{"compound": "LaHIBr", "space_group": "R3m", "method": "r2SCAN+rVV10", "CBM effective mass [m0]": 2.20}